DFT results

With PBEsol+DMFT, we obtain for RhCoInAl (F-43m) a coefficient of the T-linear term in the electronic heat capacity of 8.048 mJ/(mol K²).

With PBEsol+DMFT, we obtain for corundum-type V2O3 a coefficient of the T-linear term in the electronic heat capacity of 79.00 mJ/(mol K²).

With PBEsol+DMFT, we obtain for Mn3CoNi4Al8 (No. 139) a coefficient of the T-linear term in the electronic heat capacity of 150.78 mJ/(mol K²).

Calculations on the (0 0 1) surface of TiPt2Zn2 (No. 12) (4.4 Å film) with PBEsol+DMFT yield a coefficient of the T-linear term in the electronic heat capacity of 10.380 mJ/(mol K²).